With r²SCAN, we obtain for K3La(BO3)2 in Pnnm, no. 58 a mean Bader effective charge QB of K of 0.85 e, a mean Bader effective charge QB of La of 2.20 e, a mean Bader effective charge QB of B of 2.39 e and a mean Bader effective charge QB of O of -1.59 e.
Calculations on K2ThSi3O9 in P63/m with r²SCAN yield a mean Bader effective charge QB of K of 0.89 e, a mean Bader effective charge QB of Th of 2.88 e, a mean Bader effective charge QB of Si of 3.32 e and a mean Bader effective charge QB of O of -1.63 e.
Calculations on Ba2InO3F in P4/nmm, no. 129 with r²SCAN yield a mean Bader effective charge QB of Ba of 1.57 e, a mean Bader effective charge QB of In of 1.90 e, a mean Bader effective charge QB of O of -1.39 e and a mean Bader effective charge QB of F of -0.87 e.
Calculations on Heusler Pd2ZrAl with r²SCAN yield a mean Bader effective charge QB of Pd of -1.42 e, a mean Bader effective charge QB of Zr of 1.73 e and a mean Bader effective charge QB of Al of 1.11 e.